[r²SCAN+rVV10] TlBiSnBr6 [P42nm]: number of electrons in occupied 5s states per Sn atom = 1.9, Sn 5s-band center vs. VBM (occupied states) = -5.30 eV, number of electrons in occupied 5p states per Sn atom = 1.4, number of electrons in occupied 4p states per Br atom = 5.4, Br 4p-band center vs. VBM (occupied states) = -2.38 eV
[DFT (r2SCAN)] Sn3(PO4)F3 [R3]: number of electrons in occupied 5s states per Sn atom = 1.7, Sn 5s-band center vs. VBM (occupied states) = -3.10 eV, number of electrons in occupied 5p states per Sn atom = 1.0, Sn 5p-band center vs. VBM (occupied states) = -3.05 eV, number of electrons in occupied 3p states per P atom = 1.0, P 3p-band center vs. VBM (occupied states) = -5.69 eV
[r²SCAN+U] Cu₂NpIrO₈ [Cmmm]: number of electrons in occupied 3d states per Cu atom = 9.1, Cu 3d-band center vs. VBM (occupied states) = -3.85 eV, number of electrons in occupied 6d states per Np atom = 1.6, Np 6d-band center vs. VBM (occupied states) = -4.70 eV, number of electrons in occupied 5f states per Np atom = 3.7, Np 5f-band center vs. VBM (occupied states) = -1.99 eV
[DFT (r2SCAN)] Au5Sn [Cmmm]: number of electrons in occupied 5d states per Au atom = 9.7, normalized first moment of the occupied Au 5d projected density of states about E_F = -4.54 eV, number of electrons in occupied 5s states per Sn atom = 1.7, normalized first moment of the occupied Sn 5s projected density of states about E_F = -7.40 eV, number of electrons in occupied 5p states per Sn atom = 2.8, normalized first moment of the occupied Sn 5p projected density of states about E_F = -4.34 eV
[DFT (r2SCAN)] Hf3Rh2Pd [P4/mmm]: number of electrons in occupied 5d states per Hf atom = 2.9, normalized first moment of the occupied Hf 5d projected density of states about E_F = -3.08 eV, number of electrons in occupied 4d states per Rh atom = 8.3, normalized first moment of the occupied Rh 4d projected density of states about E_F = -3.41 eV, number of electrons in occupied 4d states per Pd atom = 9.2, normalized first moment of the occupied Pd 4d projected density of states about E_F = -4.04 eV
[DFT (r2SCAN)] La₂AgAuZn₄ [Amm2]: number of electrons in occupied 5d states per Au atom = 9.6, normalized first moment of the occupied Au 5d projected density of states about E_F = -4.92 eV, number of electrons in occupied 3d states per Zn atom = 10, normalized first moment of the occupied Zn 3d projected density of states about E_F = -7.40 eV
[DFT (r2SCAN)] YAuOTe [Cmme]: number of electrons in occupied 5s states per Te atom = 1.8, Te 5s-band center vs. VBM (occupied states) = -11.68 eV, number of electrons in occupied 5p states per Te atom = 4.6, Te 5p-band center vs. VBM (occupied states) = -2.94 eV
[r²SCAN+rVV10] C₃₈H₁₂F₁₀N₄ [P1̄]: number of electrons in occupied 2p states per F atom = 5.0, F 2p-band center vs. VBM (occupied states) = -7.56 eV
[r²SCAN+U+rVV10] C₁₂H₂₂Cl₂CoN₂O₁₂ [P1̄]: number of electrons in occupied 2p states per N atom = 3.6, N 2p-band center vs. VBM (occupied states) = -4.64 eV, number of electrons in occupied 1s states per H atom = 0.5, H 1s-band center vs. VBM (occupied states) = -6.97 eV, number of electrons in occupied 3d states per Co atom = 7.2, Co 3d-band center vs. VBM (occupied states) = -1.98 eV
[r²SCAN+rVV10] Eu2GeSe4 [P21/m]: number of electrons in occupied 5d states per Eu atom = 1.3, number of electrons in occupied 4f states per Eu atom = 6.9, Eu 4f-band center vs. VBM (occupied states) = -0.19 eV, number of electrons in occupied 4s states per Ge atom = 1.2, Ge 4s-band center vs. VBM (occupied states) = -10.97 eV, number of electrons in occupied 4p states per Ge atom = 2.2
[r²SCAN+rVV10] K₂AgNbTe₄ [Fddd]: number of electrons in occupied 5s states per Te atom = 1.8, Te 5s-band center vs. VBM (occupied states) = -10.49 eV, number of electrons in occupied 5p states per Te atom = 4.6, Te 5p-band center vs. VBM (occupied states) = -1.89 eV
[DFT (r2SCAN)] Ba₂Y₂Zn₈O₁₃ [Cm]: number of electrons in occupied 5p states per Ba atom = 5.9, Ba 5p-band center vs. VBM (occupied states) = -11.38 eV, number of electrons in occupied 4d states per Y atom = 1.2, Y 4d-band center vs. VBM (occupied states) = -2.83 eV, number of electrons in occupied 3d states per Zn atom = 9.9, Zn 3d-band center vs. VBM (occupied states) = -4.72 eV
[DFT (r2SCAN)] Sc₅Bi₃ [P6₃/mcm]: number of electrons in occupied 3d states per Sc atom = 2.0, normalized first moment of the occupied Sc 3d projected density of states about E_F = -1.61 eV, number of electrons in occupied 6s states per Bi atom = 1.6, normalized first moment of the occupied Bi 6s projected density of states about E_F = -11.79 eV, number of electrons in occupied 6p states per Bi atom = 3.9, normalized first moment of the occupied Bi 6p projected density of states about E_F = -3.45 eV
[DFT (r2SCAN)] Sc₁₁Si₁₀ [I4/mmm]: number of electrons in occupied 3d states per Sc atom = 1.9, normalized first moment of the occupied Sc 3d projected density of states about E_F = -2.00 eV, number of electrons in occupied 3p states per Si atom = 3.2, normalized first moment of the occupied Si 3p projected density of states about E_F = -2.76 eV
[r²SCAN+U] Ni₂Rh₃O₈ [C2/m]: number of electrons in occupied 3d states per Ni atom = 8.2, normalized first moment of the occupied Ni 3d projected density of states about E_F = -3.63 eV, number of electrons in occupied 4d states per Rh atom = 7.0, normalized first moment of the occupied Rh 4d projected density of states about E_F = -3.20 eV, number of electrons in occupied 2p states per O atom = 4.9, normalized first moment of the occupied O 2p projected density of states about E_F = -4.24 eV
[r²SCAN+rVV10] RbTl2U3Se8 [Cm]: number of electrons in occupied 4p states per Rb atom = 6.0, normalized first moment of the occupied Rb 4p projected density of states about E_F = -11.04 eV, number of electrons in occupied 6s states per Tl atom = 1.9, normalized first moment of the occupied Tl 6s projected density of states about E_F = -4.77 eV, number of electrons in occupied 6p states per Tl atom = 1.0, number of electrons in occupied 6d states per U atom = 2.4
[r²SCAN+U] ScGa₂MoO₆ [C2/c]: number of electrons in occupied 3d states per Sc atom = 1.2, Sc 3d-band center vs. VBM (occupied states) = -4.20 eV, number of electrons in occupied 4s states per Ga atom = 0.5, Ga 4s-band center vs. VBM (occupied states) = -6.97 eV, number of electrons in occupied 4p states per Ga atom = 0.7, Ga 4p-band center vs. VBM (occupied states) = -4.87 eV
[DFT (r2SCAN)] W₂CoRh [I4/mmm]: number of electrons in occupied 5d states per W atom = 5.0, normalized first moment of the occupied W 5d projected density of states about E_F = -3.10 eV, number of electrons in occupied 3d states per Co atom = 7.8, normalized first moment of the occupied Co 3d projected density of states about E_F = -2.08 eV, number of electrons in occupied 4d states per Rh atom = 8.2, normalized first moment of the occupied Rh 4d projected density of states about E_F = -3.51 eV
[DFT (r2SCAN)] LiAgO2 [P42/mmc]: number of electrons in occupied 4d states per Ag atom = 9.1, Ag 4d-band center vs. VBM (occupied states) = -4.25 eV, number of electrons in occupied 2p states per O atom = 5.0, O 2p-band center vs. VBM (occupied states) = -2.33 eV
[DFT (r2SCAN)] MgAg₃Al₂ [P6₃/mmc]: number of electrons in occupied 4d states per Ag atom = 9.8, normalized first moment of the occupied Ag 4d projected density of states about E_F = -5.91 eV, number of electrons in occupied 3p states per Al atom = 2.7, normalized first moment of the occupied Al 3p projected density of states about E_F = -3.61 eV
[DFT (r2SCAN)] Cu₂Mn₃TiS₈ [R3̄m]: number of electrons in occupied 3d states per Cu atom = 9.6, normalized first moment of the occupied Cu 3d projected density of states about E_F = -2.56 eV, number of electrons in occupied 3d states per Mn atom = 5.2, normalized first moment of the occupied Mn 3d projected density of states about E_F = -3.72 eV, number of electrons in occupied 3d states per Ti atom = 2.6, normalized first moment of the occupied Ti 3d projected density of states about E_F = -3.39 eV
[DFT (r2SCAN)] HfCo₂Sn₂ [Pmmn]: number of electrons in occupied 5p states per Sn atom = 2.8, normalized first moment of the occupied Sn 5p projected density of states about E_F = -3.61 eV
[DFT (r2SCAN)] Sr₃Au₄Al₄ [I4̄3m]: number of electrons in occupied 5d states per Au atom = 9.7, normalized first moment of the occupied Au 5d projected density of states about E_F = -5.27 eV, number of electrons in occupied 3p states per Al atom = 2.7, normalized first moment of the occupied Al 3p projected density of states about E_F = -3.03 eV
[DFT (r2SCAN)] BaPtIn₃ [I4mm]: number of electrons in occupied 5p states per Ba atom = 5.9, normalized first moment of the occupied Ba 5p projected density of states about E_F = -13.64 eV, number of electrons in occupied 5d states per Pt atom = 9.1, normalized first moment of the occupied Pt 5d projected density of states about E_F = -2.94 eV, number of electrons in occupied 5s states per In atom = 1.2, normalized first moment of the occupied In 5s projected density of states about E_F = -5.38 eV